Computed values

Calculations on D03 Ta3W [Fm-3m] with HSE06 hybrid DFT yield a density of states within about 0.2 eV of the Fermi level of 0.851 states/eV per atom and a mean Fermi velocity of 7.324 10⁵ m/s.
Calculations on the (110) surface plane of monoclinic Ag2CuIn4 [C2/m] (8.1 Å film) with HSE06 hybrid DFT yield a density of states within about 0.2 eV of the Fermi level of 0.412 states/eV per atom.
Calculations on tetragonal NpCuAsO [P4/nmm] with PBEsol+SOC yield a density of states within about 0.2 eV of the Fermi level of 1.364 states/eV per atom, a largest spin moment on one atom of 2.864 μB and a largest orbital moment on one atom, in size of 2.393 μB.
With DFT-LDA, we obtain for tetragonal TaSiC2 [P-4m2] (on the lattice of TiSiC2) a density of states within about 0.2 eV of the Fermi level of 0.523 states/eV per atom and a mean Fermi velocity of 4.126 10⁵ m/s.
With AM05, we obtain for LaO2 [I41/amd] a density of states within about 0.2 eV of the Fermi level of 1.577 states/eV per atom.
With HSE06 hybrid DFT, we obtain for tetragonal ordered Hf3Zr0.5Ti0.5As [P4/mmm] a density of states within about 0.2 eV of the Fermi level of 0.592 states/eV per atom.
Calculations on the (100) surface of BaMn2Bi2 [I4/mmm] (4.5 Å film) with HSE12 (remark: not the ground state) yield a density of states within about 0.2 eV of the Fermi level of 0.190 states/eV per atom, a spin polarisation near the Fermi level of 23.34 % and a largest spin moment on one atom of 4.576 μB.
Calculations on CaSi2 [P42/mnm] with HSE06 hybrid DFT yield a density of states within about 0.2 eV of the Fermi level of 0.177 states/eV per atom.
Calculations on orthorhombic NbMoTe4 [Amm2] (+1.6% uniaxial strain along [100]) with HSE06 hybrid DFT yield a density of states within about 0.2 eV of the Fermi level of 0.345 states/eV per atom.
With PBEsol+U, we obtain for orthorhombic MgCuO2 [Cmme] (+3% uniaxial strain along [010], other dimensions held) a density of states within about 0.2 eV of the Fermi level of 0.256 states/eV per atom.
With HSE06 hybrid DFT, we obtain for orthorhombic Sc4Sb3Se [Cmmm] a density of states within about 0.2 eV of the Fermi level of 0.257 states/eV per atom, a shear modulus (Hill average) of 46.24 GPa, a Young's modulus (Hill average) of 115.0 GPa, a Poisson's ratio (Hill average) of 0.244, a longitudinal speed of sound in a polycrystal of 5.025 km/s and a transverse speed of sound in a polycrystal of 2.926 km/s.
With DFT (PBEsol), we obtain for tetragonal Zr4MoC4 [I4/m] a density of states within about 0.2 eV of the Fermi level of 0.431 states/eV per atom, a shear modulus (Hill average) of 144.2 GPa, a Young's modulus (Hill average) of 352.5 GPa, an elastic constant C11 of 442.2 GPa, an elastic constant C12 of 105.5 GPa and an elastic constant C13 of 93.85 GPa.
Calculations on trigonal Ta3CrAl2C2 [P3m1] (+3% biaxial strain in the (0001) plane) with DFT (PBEsol) yield a density of states within about 0.2 eV of the Fermi level of 0.448 states/eV per atom, an energy relative to the unstrained cell of 25.08 meV/atom and a mean in-plane stress, positive in tension of 9.114 GPa.
With r2SCAN meta-GGA, we obtain for the (100) surface plane of tetragonal LaPdCuSn2 [P4/nmm] (9.0 Å film) a density of states within about 0.2 eV of the Fermi level of 0.608 states/eV per atom.
Calculations on RuO2 [C2/m] with DFT (PBEsol) yield a density of states within about 0.2 eV of the Fermi level of 0.535 states/eV per atom.
With rVV10, we obtain for orthorhombic Rh3AgCu2Al2 [Pmmm] (+1.6% uniaxial strain along [010]) a density of states within about 0.2 eV of the Fermi level of 0.381 states/eV per atom.
With r2SCAN+SOC, we obtain for the (110) surface plane of tetragonal Nb8Mo [I4/mmm] (13.8 Å film) a density of states within about 0.2 eV of the Fermi level of 1.252 states/eV per atom.
Calculations on orthorhombic La2Cu3Ge [Pmm2] (on the lattice of La2Zn3Ge) with DFT (PBEsol) yield a density of states within about 0.2 eV of the Fermi level of 0.673 states/eV per atom, a Drude plasma energy (mean over directions) of 2.990 eV and a resistivity times mean free path, ρλ (mean over directions) of 20.78 10⁻¹⁶ Ω m².
With DFT-LDA, we obtain for monoclinic BaLaN4 [C2] a density of states within about 0.2 eV of the Fermi level of 0.545 states/eV per atom.
Calculations on tetragonal V2RhCo [P4/mmm] (on the lattice of V2RhPt) with HSE06 hybrid DFT yield a density of states within about 0.2 eV of the Fermi level of 0.875 states/eV per atom and a mean Fermi velocity of 4.369 10⁵ m/s.
With r2SCAN meta-GGA, we obtain for hexagonal ZrGa2 [P6/mmm] a density of states within about 0.2 eV of the Fermi level of 0.168 states/eV per atom.
Calculations on the (110) surface plane of tetragonal PtAgCu2 [P4/mmm] (7.9 Å film) with rev-vdW-DF2 (remark: doubtful) yield a density of states within about 0.2 eV of the Fermi level of 0.482 states/eV per atom.
Calculations on cubic Fe3Sn [Pm-3m] with DFT (PBEsol) (remark: doubtful) yield a density of states within about 0.2 eV of the Fermi level of 0.825 states/eV per atom, a mean Fermi velocity of 2.908 10⁵ m/s and a spin polarisation near the Fermi level of -26.97 %.
With DFT-LDA, we obtain for orthorhombic YAu4Ga [Cmmm] a density of states within about 0.2 eV of the Fermi level of 0.472 states/eV per atom.